First-principles data

Formula & Symmetry & Case & Theory & Remark & Result \\
\hline
Sc$_{6}$AsN$_{2}$S$_{3}$ & C2/m, monoclinic & - & r2SCAN meta-GGA & - & PDOS(E$_{F}$) of scandium 3d orbitals per eV per atom of Sc 0.48; PDOS(E$_{F}$) of arsenic 4s orbitals per eV per atom of As 0.005; PDOS(E$_{F}$) of arsenic 4p orbitals per eV per atom of As 0.079; PDOS(E$_{F}$) of nitrogen 2p orbitals per eV per atom of N 0.031; PDOS(E$_{F}$) of sulfur 3p orbitals per eV per atom of S 0.051 \\
ilmenite-type MgGeO$_{3}$ & R$\bar{3}$, rhombohedral & - & r2SCAN meta-GGA & - & ∂P$_{a}$/∂T at constant strain at 300 K 4.1 MPa/K; b-axis thermal pressure coefficient at 300 K 4.1 MPa/K; ∂P$_{c}$/∂T at constant strain at 300 K 3.9 MPa/K \\
Ca2V2O7 & C2/m & Ni on V's site & HSE06 hybrid DFT & - & E(2+/+) - E$_{VBM}$ 0.92 eV; E$_{CBM}$ - E(2+/+) 3.86 eV; E(+/0) - E$_{VBM}$ 1.63 eV; E$_{CBM}$ - E(+/0) 3.15 eV; E(0/-) - E$_{VBM}$ 1.88 eV; E$_{CBM}$ - E(0/-) 2.90 eV \\
Ag2AlBTe3Se & P1 & - & DFT (PBEsol) & doubtful & static dielectric constant κ 11.7 \\
Y6CuTe2 & P-62m & - & r2SCAN+rVV10 & - & V$_{zz}$(Cu) 5.18 ×10²¹ V/m²; Cu quadrupolar asymmetry parameter η$_{Q}$ 0.03; Cu quadrupolar coupling constant C$_{Q}$ (absolute value) 27.6 MHz; highest Cu NQR frequency 13.8 MHz; V$_{zz}$(Te) -9.59 ×10²¹ V/m²; Te quadrupolar asymmetry parameter η$_{Q}$ 0.09 \\
Sr$_{7}$Cu$_{16}$VSi$_{8}$Se$_{32}$ & P1, triclinic & - & r2SCANh & - & calculated bandgap energy 2.00 eV \\
K2Ti3Cl9 & P-1 & - & r2SCAN+U+rVV10 & - & formation energy relative to the convex hull 117 meV atom⁻¹; calculated density 2.51 g/cc \\
LiVTe2 & C2/m & - & r2SCAN meta-GGA & - & average volume per atom 23.5 Å³/atom \\